Simulation summary

We ran r²SCAN on monoclinic ZnGa5Al6 in C2/m and found that its K_0 is 76 GPa.
We ran r²SCAN on orthorhombic Ti3Fe2Rh3Sn3 in Imm2 and found that its K_0 is 154 GPa.
When triclinic NaDyCl4 in P-1 is calculated with r²SCAN+rVV10, the K_0 is 27 GPa.
We ran r²SCAN on hexagonal VCrPt6 in P-6m2 and found that its K_0 is 248 GPa.
When orthorhombic HfZrNiSi3 in Amm2 is calculated with PBEsol, the K_0 is 133 GPa.
When orthorhombic CsNaHgS2 in Cmme is calculated with r²SCAN+rVV10, the K_0 is 20 GPa.
When tetragonal holmium nickel borocarbide in I4/mmm is calculated with r²SCAN, the K_0 is 199 GPa. In the lab, it shows a bulk modulus of 199 GPa (298 K, compression under pressure).
We ran r²SCAN on monoclinic Ca2Ru2B2C in C2/m and found that its K_0 is 87 GPa.